Computed values

- Hg5O4Br2 (space group Ibam): r2SCAN static permittivity 18
- CoAlO3 (space group R-3): r2SCAN+U highest phonon frequency 804 cm-1, highest longitudinal phonon frequency at gamma 804 cm-1, mean phonon frequency 488 cm-1, Debye temperature of the mean phonon frequency 936 K, widest phonon gap 0 cm-1, zero point energy 90.7 meV/atom